First-principles data

[rev-vdW-DF2] Zr3SSe3Te2 [#8]: unit-cell volume = 477.3 Å³, number of atoms in the cell = 18
[HISS] Mg2IrCu3 [#166]: unit-cell volume (hexagonal axes) = 265.0 Å³, number of formula units Z = 3
[vdW-DF-cx] SbTe2 [#164]: unit-cell volume (3 atoms) = 93.18 Å³, volume per atom = 31.06 Å³
[r²SCAN] FeGa7(BAs4O16)(AsO4)5 [C2]: unit-cell volume (Z = 2) = 1452 Å³, volume per atom = 13.44 Å³